DFT results

r2SCAN gives Al4 Ir1 La2 Rh1 [Amm2] an E above hull of 1 meV per atom, an atomisation energy per atom of 5.20 eV atom⁻¹, a N(E_F) of 0.63 per eV per atom, a bare electronic specific heat coefficient γ of 11.84 mJ/(mol K²), a mass density of 6.79 g/cm³ and an E_form (SOC) of -0.852 eV atom⁻¹.